Computed values

Within AM05, HfFeRhTl (F-43m) is found to have a unit-cell volume (Z = 4) of 254.9 Å³.
Within PBEsol, Al3 Co2 Ir1 (P4/mmm) is found to have a unit cell volume (Z = 1) of 72.04 Å³.